Al(NH3)PO4 (P3) by r2SCAN+rVV10 → net magnetic moment 0.00 μB/formula unit
sodium manganese tantalum oxide (Na3Mn2TaO6) (Fddd) by PBE+U → net magnetic moment 0.00 μB/formula unit
potassium thallium chloride (K3TlCl4) (Pm-3m) by optB86b-vdW → net magnetic moment 0.00 μB/formula unit
lanthanum neodymium aluminum oxide (LaNdAl2O6) (P4/nbm) by r²SCAN (remark: 4f moments left out) → net magnetic moment 0.00 μB/formula unit
ZrAu2 intermetallic (I4/mmm) by optB86b-vdW → net magnetic moment 0.00 μB/formula unit
Fe2Co2Ni5Au3 intermetallic (Cm) by HSE06 (remark: another spin order may be lower) → net magnetic moment 15.30 μB/formula unit
cesium magnesium cobalt fluoride (Cs2MgCoF6) (P4/mmm) by PBE+U → net magnetic moment 0.00 μB/formula unit
Y6Bi17PdO36 (P1) by r²SCAN (remark: the magnetic order is undecided) → net magnetic moment 1.00 μB/formula unit